DFT results

We ran HSE06 on Ba<sub>2</sub>ZrSnO<sub>6</sub> (R-3, #148) (remark: doubtful) and found that its alloy formation enthalpy from the R-3c parent compounds BaSnO<sub>3</sub> and BaZrO<sub>3</sub> is -23.27 meV atom⁻¹.